Calculated properties

crystal & symmetry & functional & result \\
\hline
ramsdellite TiO2 & Pnma & PET-OMat-S (machine-learned potential) & unit-cell volume (12 atoms) 141.4 Å³ \\
Li$_{3}$F$_{2}$Cl & P$\bar{3}$m1, trigonal & r2SCAN meta-GGA & unit-cell volume 63.99 Å³; number of formula units Z 1 \\